Calculated properties

We ran DFT-r2SCAN on Ag3Br2F (space group Cmc2_1, no. 36) and found that its hole effective mass along the b axis is 0.83 mₑ, its effective hole mass parallel to a is 1.0 mₑ and its c-axis hole mass mh,c is 1.2 mₑ.
When ScV2 (space group P6/mmm, no. 191) (+3% biaxial (0001) strain at constant perpendicular cell length) is calculated with DFT-HSE06, the DOS near EF (about ±0.2 eV) is 0.597 states/eV per atom, the ⟨vF⟩ is 3.918 10⁵ m/s, the strain-induced change in total energy is 28.72 meV atom⁻¹ and the average in-plane stress (tensile positive) is 8.837 GPa.
We ran r²SCAN+rVV10 on BaAgAuSnSe4 (space group C2) (at 300 K) and found that its frequency at which the normalised accumulated lattice thermal conductivity for 100 nm crystallites reaches 50% is 26 cm-1 and its frequency at which the normalised accumulated lattice thermal conductivity for 100 nm crystallites reaches 90% is 68 cm-1.
We ran r²SCAN+rVV10 on SrCuSb (space group P-6m2, no. 187) and found that its volume-normalized absorption cross section of a small nanosphere in water (400–700 nm) is 12 μm²/μm³ and its volume-normalized absorption cross section of a small nanosphere in water (700–1350 nm) is 0.35 μm²/μm³.